Crystal & Symmetry & Case & Method & Result \\
\hline
CoSb2S2O4F12 & P-1 & (010) surface, ending in F over F and S & r²SCAN+U+rVV10 & surface energy σ 0.15 J/m² \\
3C-SiC & F-43m & interstitial H & r²SCAN & metastable (0/-1) acceptor level above the valence band 0.77 eV \\